[r²SCAN+rVV10] monoclinic C22H18O6 (space group C2): theoretical E_gap = 2.30 eV
[DFT (r2SCAN)] GaAl7O12 (space group R-3), (0001) surface, ending in GaAl3 over 12 O: empty surface state depth below E_C = 1.25 eV, directionally averaged tensile surface stress = -3.8 N/m
[PET-OMat-S (machine-learned potential)] tetragonal CaCu3Si (space group I4mm): lowest optical phonon frequency at Γ (imaginary shown as negative) = 55.05 1/cm
[r²SCAN+rVV10] monoclinic C6H6N2O2 (space group P2_1/c): absolute value of eQV_zz/h at the nitrogen nucleus = 2.16 MHz, highest zero-field quadrupole resonance frequency of the N nuclei = 1.89 MHz
[DFT (r2SCAN)] Zn2SiTe4 (space group I-42m): maximum directional lattice thermal conductivity at 300 K from the Boltzmann transport equation with r2SCAN = 6.92 W/mK, lattice contribution to the thermal conductivity at 300 K (directional average, single isotope per element, r2SCAN + BTE) = 5.57 W/mK, fractional four-phonon contribution to the inverse lifetime of heat-carrying phonons at 300 K from Boltzmann transport theory at the r2SCAN level = 9.0 %, phonon mean free path at 50% cumulative lattice thermal conductivity at 300 K (BTE, r2SCAN) = 112.9 nm, lattice thermal conductivity along the a axis at 300 K from the Boltzmann transport equation with r2SCAN = 4.70 W/mK, lattice thermal cond. κ_latt ∥ b (T = 300 K, r2SCAN, Boltzmann eq.) = 4.70 W/mK
[WC] tetragonal AgBaHfNaS4 (space group I-4): ΔH_f = -1.34 eV/atom
[r²SCAN+rVV10] tetragonal AsBa4BiO (space group I4mm): G-modulus = 20 GPa, Young's modulus of elasticity = 51 GPa
[DFT (r2SCAN)] rhombohedral AmO2Rb (space group R-3m): hull distance = 0.0 meV/atom, cohesive energy (E_coh) = 4.72 eV/atom, density ρ = 8.12 g/cc, formation energy E_f calculated with spin–orbit coupling (SOC) = -2.590 eV/atom
[r²SCAN+SOC] monoclinic NaSi (sodium monosilicide) (space group C2/c): thermoelectric power of the undoped crystal along its lowest-resistivity direction at 900 K = 230 μV K⁻¹, Seebeck coeff. (intrinsic, 2nd most conductive direction, 900 K) = -915 μV K⁻¹, intrinsic thermopower along the third most conductive direction at 900 K = -615 μV K⁻¹
[DFT (r2SCAN)] trigonal Cu2PtSc3 (space group P-3m1): ΔH_f = -0.65 eV/atom
[DFT (r2SCAN)] tetragonal BiCs2O4Tl (space group I-4): oxygen electric field gradient (V_zz) = 9.51 ×10²¹ V/m², electric field gradient asymmetry η at the oxygen nucleus = 0.19, absolute value of eQV_zz/h at the oxygen nucleus = 5.89 MHz, highest zero-field quadrupole resonance frequency of the O nuclei = 1.75 MHz
[r²SCAN+U+rVV10] monoclinic O13Re2W2 (space group C2): atomic volume = 14.4 Å³ per atom
[DFT (r2SCAN)] monoclinic InPSr4 (space group C2/c): 11 component of the elastic stiffness tensor in Voigt notation = 40.2 GPa, 12 component of the elastic stiffness tensor in Voigt notation = 16.0 GPa, 13 component of the elastic stiffness tensor in Voigt notation = 11.4 GPa, 22 component of the elastic stiffness tensor in Voigt notation = 44.8 GPa, 23 component of the elastic stiffness tensor in Voigt notation = 11.4 GPa, 33 component of the elastic stiffness tensor in Voigt notation = 42.4 GPa
[DFT (r2SCAN)] orthorhombic Au2CuNb3Zn6 (space group Cmmm): atomic volume = 15.3 Å³ per atom
[r²SCAN+U] monoclinic Li2Ni3O14P4 (space group P2_1/c): Néel temperature = 9.7 K, magnetic ordering temperature in the mean-field approximation = 14 K, T_CW = -1.8 K, magnon energy bandwidth = 5.5 meV, spin-wave velocity v_sw (maximum) = 1.5 km/s, lowest spin-wave speed c_min = 0.72 km/s
[hybrid DFT (HSE06)] KInBrCl (space group P4mm): theoretical E_gap = 2.05 eV
[DFT (r2SCAN)] monoclinic As2FeMg2Ru (space group C2/m): As 4p electron count per atom (filled states) = 4.3, occupied As 4p band centre relative to E_F = -4.46 eV
[r²SCAN+rVV10 with HSE06 band edges] NaTl-type LiGa(111) contact on SiO2(110) [I-42d] (remark: this method failed a lab check: a barrier's change between two metals on one substrate): n-type Schottky barrier height = 1.48 eV, p-type Schottky barrier height = 6.35 eV
[DFT (r2SCAN)] hexagonal Al3AuPd5 (space group P6_3/mcm): Re(ε) at 633 nm = -9.2, imaginary part of the relative permittivity at 633 nm = 10
[r²SCAN with HSE06 band edges] monoclinic AgIrO8S2 (space group C2/m), Ag-site vacancy, under the most favorable growth conditions for the defect (remark: further charges may be stable): formation energy E_f of the defect with charge 0 for a Fermi level at the top of the valence band = 0.19 eV, formation energy E_f of the defect with charge -1 for a Fermi level at the top of the valence band = 1.09 eV
[linear response in r²SCAN] NdRh3B2 (space group P6/mmm): λ_ep (r2SCAN, with any SOC correction) = 0.71
[DFT (r2SCAN)] hexagonal AuCuP2Sr2 (space group P-6m2): mean Bader charge on strontium atoms = 1.45 e, mean Bader charge on copper atoms = -0.06 e, mean Bader charge on gold atoms = -0.65 e, mean Bader charge on phosphorus atoms = -1.09 e
[hybrid DFT (HSE06)] monoclinic BiSbTe4Tl2 (space group P2/m): theoretical minimum direct band gap = 0.46 eV, theoretical fundamental gap including spin–orbit effects = 0.08 eV
[HSE06+SOC] orthorhombic Sr2SnO4 (distrontium stannate) (space group Cmce), n-type carriers: thermoelectric power (TEP) at 900 K with doping of 1e+18 per cubic centimetre = -514 μV K⁻¹, thermoelectric power (TEP) at 900 K with doping of 1e+19 per cubic centimetre = -318 μV K⁻¹, thermoelectric power (TEP) at 900 K with doping of 1e+20 per cubic centimetre = -141 μV K⁻¹